Computed values

r2SCAN+U+rVV10 run on KAgFe2I8 [P-3] finished: average volume of potassium atoms by Bader partitioning = 27.6 Å3, average volume of silver atoms by Bader partitioning = 20.3 Å3, average volume of iron atoms by Bader partitioning = 14.3 Å3, average volume of iodine atoms by Bader partitioning = 47.9 Å3
r²SCAN run on BaPb3Ti4O12 [Pmm2] finished: average volume of barium atoms by Bader partitioning = 20.8 Å3, average volume of lead atoms by Bader partitioning = 19.6 Å3, average volume of titanium atoms by Bader partitioning = 7.2 Å3, average volume of oxygen atoms by Bader partitioning = 12.7 Å3
r2SCAN+rVV10 run on Sr2LaSb2 [P-3m1] finished: average volume of lanthanum atoms by Bader partitioning = 26.7 Å3, average volume of strontium atoms by Bader partitioning = 24.0 Å3, average volume of antimony atoms by Bader partitioning = 56.0 Å3
r²SCAN run on Ti4Ni2P3 [Amm2] finished: average volume of titanium atoms by Bader partitioning = 10.1 Å3, average volume of nickel atoms by Bader partitioning = 12.0 Å3, average volume of phosphorus atoms by Bader partitioning = 17.8 Å3
r²SCAN run on Ti4Ta2C3P3 [C2/c] finished: average volume of titanium atoms by Bader partitioning = 8.7 Å3, average volume of tantalum atoms by Bader partitioning = 12.0 Å3, average volume of carbon atoms by Bader partitioning = 12.9 Å3, average volume of phosphorus atoms by Bader partitioning = 18.9 Å3
r²SCAN run on Hf6C2ON3 [C2/m] finished: average volume of hafnium atoms by Bader partitioning = 11.3 Å3, average volume of carbon atoms by Bader partitioning = 13.4 Å3, average volume of oxygen atoms by Bader partitioning = 11.7 Å3, average volume of nitrogen atoms by Bader partitioning = 12.4 Å3
r2SCAN+rVV10 run on C6H5ClN2O2 [P-1] finished: average volume of carbon atoms by Bader partitioning = 9.2 Å3, average volume of hydrogen atoms by Bader partitioning = 4.7 Å3, average volume of oxygen atoms by Bader partitioning = 15.4 Å3, average volume of nitrogen atoms by Bader partitioning = 11.5 Å3, average volume of chlorine atoms by Bader partitioning = 29.8 Å3
r2SCAN+rVV10 run on CaAs [P63/mmc] finished: average volume of calcium atoms by Bader partitioning = 14.6 Å3, average volume of arsenic atoms by Bader partitioning = 36.9 Å3
r²SCAN run on EuHgPb [P63mc] finished: average volume of europium atoms by Bader partitioning = 22.6 Å3, average volume of mercury atoms by Bader partitioning = 31.0 Å3, average volume of lead atoms by Bader partitioning = 33.9 Å3
r2SCAN+rVV10 run on PbAc3Te2 [Immm] finished: average volume of lead atoms by Bader partitioning = 50.2 Å3, average volume of actinium atoms by Bader partitioning = 29.2 Å3, average volume of tellurium atoms by Bader partitioning = 46.8 Å3
r²SCAN run on La [R-3m] finished: average volume of lanthanum atoms by Bader partitioning = 37.5 Å3
r²SCAN run on Rh3PtSn [P-1] finished: average volume of rhodium atoms by Bader partitioning = 15.0 Å3, average volume of platinum atoms by Bader partitioning = 16.8 Å3, average volume of tin atoms by Bader partitioning = 14.2 Å3
r²SCAN run on Co2TiIn [P4/mmm] finished: average volume of cobalt atoms by Bader partitioning = 15.0 Å3, average volume of titanium atoms by Bader partitioning = 9.6 Å3, average volume of indium atoms by Bader partitioning = 17.4 Å3
r²SCAN run on VAu8 [I4/mmm] finished: average volume of vanadium atoms by Bader partitioning = 10.7 Å3, average volume of gold atoms by Bader partitioning = 18.2 Å3
r²SCAN run on NaCa2Al2(PO4)2(OH)F4·2H2O [P21/m] finished: average volume of sodium atoms by Bader partitioning = 8.2 Å3, average volume of calcium atoms by Bader partitioning = 11.6 Å3, average volume of aluminum atoms by Bader partitioning = 3.1 Å3, average volume of hydrogen atoms by Bader partitioning = 1.4 Å3, average volume of phosphorus atoms by Bader partitioning = 2.8 Å3, average volume of oxygen atoms by Bader partitioning = 14.7 Å3
r²SCAN run on YBiO3 [C2/c] finished: average volume of yttrium atoms by Bader partitioning = 12.7 Å3, average volume of bismuth atoms by Bader partitioning = 22.2 Å3, average volume of oxygen atoms by Bader partitioning = 15.6 Å3
r2SCAN+rVV10 run on Y5SnSe5 [C2/m] finished: average volume of yttrium atoms by Bader partitioning = 15.9 Å3, average volume of tin atoms by Bader partitioning = 39.0 Å3, average volume of selenium atoms by Bader partitioning = 35.6 Å3
r²SCAN run on NbCuZnAl [Pmmm] finished: average volume of niobium atoms by Bader partitioning = 16.7 Å3, average volume of copper atoms by Bader partitioning = 15.2 Å3, average volume of zinc atoms by Bader partitioning = 14.8 Å3, average volume of aluminum atoms by Bader partitioning = 11.6 Å3
r²SCAN run on Sr2Mg3H10 [C2/m] finished: average volume of strontium atoms by Bader partitioning = 18.6 Å3, average volume of magnesium atoms by Bader partitioning = 5.6 Å3, average volume of hydrogen atoms by Bader partitioning = 11.8 Å3
r²SCAN run on Cu2MgS2 [P-3m1] finished: average volume of copper atoms by Bader partitioning = 12.2 Å3, average volume of magnesium atoms by Bader partitioning = 5.7 Å3, average volume of sulfur atoms by Bader partitioning = 23.5 Å3
r²SCAN run on MgZr [P4/nmm] finished: average volume of magnesium atoms by Bader partitioning = 18.6 Å3, average volume of zirconium atoms by Bader partitioning = 27.2 Å3
r2SCAN+rVV10 run on CsTiSbO4 [P21/m] finished: average volume of cesium atoms by Bader partitioning = 33.8 Å3, average volume of titanium atoms by Bader partitioning = 8.4 Å3, average volume of antimony atoms by Bader partitioning = 24.2 Å3, average volume of oxygen atoms by Bader partitioning = 17.1 Å3
r²SCAN run on Ni5Cu [Amm2] finished: average volume of nickel atoms by Bader partitioning = 10.7 Å3, average volume of copper atoms by Bader partitioning = 10.6 Å3
r2SCAN+rVV10 run on Na2MgZr2Se6 [C2/m] finished: average volume of sodium atoms by Bader partitioning = 9.4 Å3, average volume of magnesium atoms by Bader partitioning = 6.0 Å3, average volume of zirconium atoms by Bader partitioning = 13.3 Å3, average volume of selenium atoms by Bader partitioning = 36.1 Å3